{"formula": "diamond cubic Si", "sg": "Fd-3m", "xc": "r2SCAN", "unit cell volume [Å³]": 161.4, "number of atoms in the cell": 8, "volume per atom [Å³]": 20.17}
{"formula": "RuAl7", "sg": "Fmmm", "xc": "LDA", "cell volume V [Å³]": 470.3, "number of atoms in the cell": 32}
{"formula": "Ni3Fe", "sg": "R-3m", "xc": "PBEsol", "cell volume V (hexagonal axes) [Å³]": 126.8, "number of atoms in the cell": 12}
{"formula": "HfTiV4Mo2O20", "sg": "P1", "xc": "r2SCAN", "unit cell volume [Å³]": 444.1, "number of atoms in the cell": 28}